DFT results

r²SCAN gives Pr2BiN (P4/nmm) a transmittance of daylight through a film 10 nm thick of 35 %, a plasmonic quality −ε1/ε2 at 633 nm of 0.00, a reflectance at 633 nm of 37 %, a contrast of the reflectance between polarisations at 633 nm of 1 points, a mean ε2 of the transitions between bands from 800 to 2500 nm of 9.5 and a mean absorption of a small sphere in water from 700 to 1350 nm of 4.2 μm² per μm³.